Simulation summary

## K2BaUTe4 (potassium barium uranium telluride) (P2/m)
r2SCAN+rVV10 results
m*_DOS (electrons): 6.3 m_0
N_C (300 K): 4e+20 cm⁻³
spacing of the two lowest conduction bands in the spin channel of the CBM: 0.29 eV
m_h*: 1.4 m_0
valence-band density-of-states effective mass: 2.9 m_0
effective valence band density of states (300 K): 1.3e+20 cm⁻³

## celestite (SrSO4), N substitutional on O, site 8d at 0.08 0.02 0.81, in the growth that favours it most
r2SCAN with HSE06 band edges results
ΔH_f (E_F = E_VBM + E_g/2): 2.30 eV

## Cu2Ga2TeSe3 (C2)
r2SCAN+SOC results
remark: The undoped crystal's own electrons and holes change the coefficient by 10 μV/K or more up to 10¹⁸ per cm³ at 600 K and up to 10¹⁹ at 900 K, and the second set's often at heavier doping and lower temperature too. Those values, of which some even have their sign reversed, hang on the gap, and on giving electrons and holes the same relaxation time. r2SCAN usually makes a gap too narrow. HSE06 gives these bands a gap of 1.22 eV
300 K undoped thermopower along the axis of third-highest σ: -682 μV K⁻¹
600 K undoped thermopower along the axis of third-highest σ: -329 μV K⁻¹
900 K undoped thermopower along the axis of third-highest σ: -212 μV K⁻¹

## Y2O3 (Ia-3), Cl migration by the interstitial mechanism, bixbyite, charge +1
HSE06 results
E_mig for 3D diffusion: 1.68 eV